Simulation summary

zinc tin nitride (No. 122), in the unit cell of ZnTiN₂ by HLE17 -> calculated lowest direct band-gap energy E_dir 1.018 eV
AlWVTi (No. 216) by r²SCAN -> density of electronic states at ε_F 0.29 per eV per atom
barium metavanadate (No. 162) by HSE -> calculated energy band gap 2.85 eV
Nd3Au3Bi4 (I-43d) by r2SCAN+rVV10 -> density 11.60 g/cm³, E_compound − E_competing phases -67 meV atom⁻¹